Computed values

[DFT-PBEsol] FePd4Co3Pt in Cm, monoclinic: conventional cell volume = 236.3 Å³, number of atoms in the cell = 18, volume per atom = 13.13 Å³